Simulation summary

Calculations on Ag5Cu2Au (Pm) with MACE-MPA-0 (machine-learned potential) yield a unit cell volume of 133.2 Å³ and a number of atoms in the cell of 8. Calculations on AgCu2GaTe4 (Pmm2) with r2SCAN yield a cell volume V (Z = 1) of 220.3 Å³. With CHGNet 0.3.0 (machine-learned potential), we obtain for Pb3Sn (P63/mmc) (remark: doubtful: it relaxed to a cell whose proportions differ from the given one's by over 8%) a unit cell volume of 252.1 Å³ and a number of atoms in the cell of 8. Calculations on Y2In2Ge2N (I4/mmm) with PBEsol yield a unit cell volume of 293.6 Å³ and a number of formula units Z of 2.